Simulation summary

* Cu2MgSiTeSe3 [Cm]: r2SCAN constant-volume heat capacity at 50 K 67.2 J/(mol K), constant-volume heat capacity at 100 K 125.6 J/(mol K), constant-volume heat capacity at 200 K 171.2 J/(mol K), constant-volume heat capacity at 298 K 185.6 J/(mol K), constant-volume heat capacity at 600 K 196.0 J/(mol K), constant-volume heat capacity at 1000 K 198.4 J/(mol K)
* CuNi5Al2 [I4/mmm]: PBEsol+DMFT γel 21.152 mJ/(mol K²)